Simulation summary

Compound  Space group  Theory  Result
Nb2Ge  #62  DFT-r2SCAN  Nb 4d orbital occupancy per atom 4.3; band center ε_4d − EF of occupied Nb states -2.42 eV; Ge 4s orbital occupancy per atom 1.2; band center ε_4s − EF of occupied Ge states -9.69 eV; Ge 4p orbital occupancy per atom 2.9; band center ε_4p − EF of occupied Ge states -3.67 eV
Hf3InC  #63  DFT-r2SCAN  C 2p orbital occupancy per atom 3.3; band center ε_2p − EF of occupied C states -3.62 eV
KTlAgCl3  P21/m  r²SCAN+rVV10  K 3p orbital occupancy per atom 6.0; band center ε_3p − E_VBM of occupied K states -11.75 eV; Tl 6s orbital occupancy per atom 1.9; band center ε_6s − E_VBM of occupied Tl states -3.06 eV; Tl 6p orbital occupancy per atom 0.8; Ag 4d orbital occupancy per atom 9.9
FeSO4  Pnma  r²SCAN+U  Fe 3d orbital occupancy per atom 6.2; band center ε_3d − E_VBM of occupied Fe states -3.13 eV; S 3p orbital occupancy per atom 1.2; band center ε_3p − E_VBM of occupied S states -7.80 eV; O 2p orbital occupancy per atom 5.0; band center ε_2p − E_VBM of occupied O states -4.58 eV